Computed values

1. CaHBr (P4/nmm): HSE06 hybrid DFT theoretical minimum direct band gap 5.37 eV
2. CaC6 (calcium carbide) (Pm-3m, no. 221), at the lattice parameters of CaB6: r2SCAN meta-GGA average nearest-neighbour interatomic distance 1.536 angstrom, ⟨d⟩ from the C site to its 5 NNs 1.869 angstrom
3. RbMn2AsS (Pnma, no. 62): r2SCAN+rVV10 maximum local moment m_max 4.16 Bohr magnetons, net magnetization 0.00 T, energy advantage of parallel spin alignment over the best alternative arrangement -224 meV per magnetic atom
4. perovskite sodium antimonate (Pnma, no. 62): DFT (PBEsol) theoretical density 5.59 g/cm^3 [experiment: NaSbO3 (brizziite, R-3): density 4.95 g/cm³ (calculated from X-ray cell)]